First-principles data

compound, space group, method, daylight transmittance of a 10 nm film [%], spectral width of the indefinite-permittivity range [eV], average interband ε₂ between 800 and 2500 nm
tetragonal Ca2Ag7Zn, #115, DFT (r2SCAN), 43, 0.00, 31
tetragonal Sc2MgAu2, #127, DFT (r2SCAN), 30, 0.00, 36
orthorhombic NaBa2O, #67, r2SCAN+rVV10, 81, 0.00, 14
K2Na3Pb, R-3m, DFT (r2SCAN), 47, 0.01, 19